## Fe₈IrZr₃ (space group R3m)
r2SCAN results
energy above hull: 57 meV/atom
cohesive energy: 5.34 eV/atom
states at Fermi level: 0.72 per eV per atom
unenhanced Sommerfeld coefficient: 20.5 mJ/(mol K²)
density: 8.84 g/cm³
formation energy with spin-orbit coupling: -0.217 eV/atom

## In₃La₃Y₂ (space group Immm)
r2SCAN results
energy above hull: 85 meV/atom
cohesive energy: 3.87 eV/atom
states at Fermi level: 1.15 per eV per atom
unenhanced Sommerfeld coefficient: 21.68 mJ/(mol K²)
density: 6.15 g/cm³

## Co5Ni3 (space group I-4m2)
r2SCAN results
energy above hull: 16 meV/atom
cohesive energy: 4.71 eV/atom
states at Fermi level: 0.73 per eV per atom
unenhanced Sommerfeld coefficient: 13.76 mJ/(mol K²)
density: 9.18 g/cm³

## Hf₂NNbZr (space group P4/mmm)
r2SCAN results
energy above hull: 72 meV/atom
cohesive energy: 6.69 eV/atom
states at Fermi level: 0.54 per eV per atom
unenhanced Sommerfeld coefficient: 6.35 mJ/(mol K²)
density: 10.37 g/cm³
formation energy with spin-orbit coupling: -0.770 eV/atom